Computed values

| crystal | space group | case | functional | result |
|---|---|---|---|---|
| NaMg2(SO3)2(OH)·H2O | P-1 | - | r²SCAN+rVV10 shifted to the HSE06 gap | long-wavelength index of refraction 1.61; electronic contribution to the dielectric constant 2.60; index of refraction n for 589 nm light 1.63; birefringence in the long-wavelength limit 0.086; optical birefringence at 589 nm 0.091; Abbe value 59 |
| orthorhombic Na₂AgAs | Cmcm | electrons in the conduction band | HSE06 with spin–orbit coupling | thermopower S with 1e+18 carriers/cm³ at 300 K -434 μV/K; thermopower S with 1e+19 carriers/cm³ at 300 K -240 μV/K; thermopower S with 1e+20 carriers/cm³ at 300 K -90 μV/K; thermopower S with 1e+21 carriers/cm³ at 300 K -30 μV/K |